{"formula": "SrCa3S4", "sg": "P4/mmm", "case": "+0.75% uniaxial strain along [110]", "xc": "HSE", "calculated bandgap [eV]": 3.43}
{"formula": "MnPt₄CuGa₂", "sg": "P4/mmm", "xc": "r²SCAN", "net magnetic moment μ [Bohr magnetons per atom]": 0.00}
{"formula": "Ca₂ZrTiSi₂O₁₀", "sg": "P1̄", "case": "niobium-on-zirconium substitution (Nb_Zr)", "xc": "DD-RSH-CAM", "remark": "further charges may be stable", "trap level Et − Ev (0/1+) [eV]": 4.82, "trap depth Ec − Et (0/1+) [eV]": 2.12}
{"formula": "YInO3", "sg": "P63cm", "case": "(21-30) surface, ending in half a plane of O over 0.5 In (out of YInO), half a plane of O, YIn0.5O2 (out of YInO3) and YInO3, from the bulk band edges", "xc": "r²SCAN", "CBM depth below vacuum [eV]": 3.27}
{"formula": "Zr₂ZnIn₃", "sg": "Cmmm", "xc": "r²SCAN", "calculated bandgap [eV]": 0.00}
{"formula": "chalcopyrite zinc germanium nitride", "case": "temperature: 300", "xc": "r²SCAN", "lattice contribution to the c-axis thermal conductivity at room temperature from Boltzmann transport theory at the r2SCAN level [W/(m K)]": 69.29}
{"formula": "tetragonal Pt₂Si(101) on top of C-type Gd₂O₃(110)", "xc": "r²SCAN+rVV10", "remark": "this method failed a lab check: work of separation", "work of separation (WoS) [J/m^2]": 1.30}
{"formula": "VAl10", "sg": "Fd-3m", "xc": "r²SCAN", "remark": "metallic, and in good metals electrons carry most of the heat", "bulk-to-shear modulus ratio": 1.85, "P-wave velocity VP [km s⁻¹]": 7.56, "shear sound velocity [km s⁻¹]": 4.24, "average acoustic velocity [km s⁻¹]": 4.72, "TD [K]": 549, "κL,min [W/(m K)]": 1.4}